Simulation summary

* Ga4Ru3CoLa2 [P-4m2, no. 115]: r²SCAN E_above_hull 70 meV/atom, cohesion energy 4.73 eV/atom, electronic DOS g(E_F) 0.49 per eV per atom, unenhanced Sommerfeld coefficient γ 11.5 mJ/(mol K²), mass density 8.23 g/cm3
* In4Pd2IrBa [R-3m, no. 166]: r²SCAN E_above_hull 54 meV/atom, cohesion energy 3.87 eV/atom, electronic DOS g(E_F) 0.42 per eV per atom, unenhanced Sommerfeld coefficient γ 7.84 mJ/(mol K²), mass density 8.92 g/cm3, spin-orbit-corrected formation energy per atom -0.492 eV/atom
* TiErGe [P4/nmm, no. 129]: r²SCAN E_above_hull 0.0 meV/atom, electronic DOS g(E_F) 0.39 per eV per atom, unenhanced Sommerfeld coefficient γ 2.73 mJ/(mol K²), mass density 7.77 g/cm3, total magnetic moment without the 4f contribution 0.50 μB per formula unit
* Sc6AgAl5 [Cmmm]: r²SCAN E_above_hull 9 meV/atom, cohesion energy 4.18 eV/atom, electronic DOS g(E_F) 0.52 per eV per atom, unenhanced Sommerfeld coefficient γ 14.9 mJ/(mol K²), mass density 3.64 g/cm3
* Cr2KO4 [P2/m, no. 10]: r2SCAN+U E_above_hull 77 meV/atom, electronic DOS g(E_F) 0.41 per eV per atom, unenhanced Sommerfeld coefficient γ 6.72 mJ/(mol K²), mass density 3.73 g/cm3
* SrZn2Al2 [P4/mmm]: r²SCAN E_above_hull 34 meV/atom, cohesion energy 2.68 eV/atom, electronic DOS g(E_F) 0.28 per eV per atom, unenhanced Sommerfeld coefficient γ 3.35 mJ/(mol K²), mass density 4.44 g/cm3
* fluorite-type nickel disilicide (NiSi2): r²SCAN E_above_hull 0.0 meV/atom, cohesion energy 5.01 eV/atom, electronic DOS g(E_F) 0.27 per eV per atom, unenhanced Sommerfeld coefficient γ 1.89 mJ/(mol K²), mass density 4.89 g/cm3; vs experimental value: density = 4.859 g/cm³ (C1, X-ray)
* Ir9Y2B6 [P6/mmm, no. 191]: r²SCAN E_above_hull 0.0 meV/atom, cohesion energy 7.10 eV/atom, electronic DOS g(E_F) 0.21 per eV per atom, unenhanced Sommerfeld coefficient γ 8.3 mJ/(mol K²), mass density 13.98 g/cm3, spin-orbit-corrected formation energy per atom -0.636 eV/atom
* Sn5SrTe7 [Cmcm, no. 63]: r2SCAN+rVV10 E_above_hull 28 meV/atom, cohesion energy 3.34 eV/atom, electronic DOS g(E_F) 0.48 per eV per atom, unenhanced Sommerfeld coefficient γ 14.6 mJ/(mol K²), mass density 6.19 g/cm3, spin-orbit-corrected formation energy per atom -0.502 eV/atom
* AlPd2La [Pnma, no. 62]: r²SCAN E_above_hull 0.0 meV/atom, cohesion energy 4.84 eV/atom, electronic DOS g(E_F) 0.47 per eV per atom, unenhanced Sommerfeld coefficient γ 4.40 mJ/(mol K²), mass density 7.85 g/cm3
* Al4FeY [Pmma, no. 51]: r²SCAN E_above_hull 42 meV/atom, cohesion energy 4.25 eV/atom, electronic DOS g(E_F) 0.37 per eV per atom, unenhanced Sommerfeld coefficient γ 5.28 mJ/(mol K²), mass density 4.08 g/cm3
* Cu2LaAs2O4Te2 [C2/m, no. 12]: r²SCAN E_above_hull 79 meV/atom, cohesion energy 4.41 eV/atom, electronic DOS g(E_F) 0.18 per eV per atom, unenhanced Sommerfeld coefficient γ 4.7 mJ/(mol K²), mass density 5.71 g/cm3, spin-orbit-corrected formation energy per atom -1.377 eV/atom